{"formula": "tetragonal BaSrHf2O6", "sg": "P4/mmm, No. 123", "xc": "PBEsol", "unit-cell volume [Å³]": 140.4, "number of formula units Z": 1, "volume per atom [Å³]": 14.04}
{"formula": "monoclinic Y3PSb2", "sg": "C2/m, No. 12", "xc": "PET-OMAD-S (machine-learned potential)", "unit cell volume [Å³]": 314.3, "number of atoms in the cell": 12}
{"formula": "tetragonal ZnRh2SiS6", "sg": "I41/amd, No. 141", "xc": "r²SCAN+rVV10", "conventional cell volume [Å³]": 1428, "number of atoms in the cell": 80}
{"formula": "BaMgSnS4", "sg": "I-4", "xc": "vdW-DF-cx", "conventional cell volume [Å³]": 379.5, "number of formula units Z": 2}
{"formula": "monoclinic Gd3Cu2AgO6", "sg": "C2/m, No. 12", "xc": "HSE06", "cell volume V (24 atoms) [Å³]": 396.7}
{"formula": "Ag4TeO5", "sg": "I4", "xc": "r2SCAN", "conventional cell volume (20 atoms) [Å³]": 274.6, "volume per atom [Å³]": 13.73}
{"formula": "trigonal Ta4MoSi3C8", "sg": "P3m1, No. 156", "xc": "r2SCAN", "conventional cell volume [Å³]": 201.4, "number of formula units Z": 1}
{"formula": "monoclinic Zn3Al5", "sg": "P2/m, No. 10", "xc": "PBEsol", "volume of the conventional unit cell (Z = 1) [Å³]": 124.8}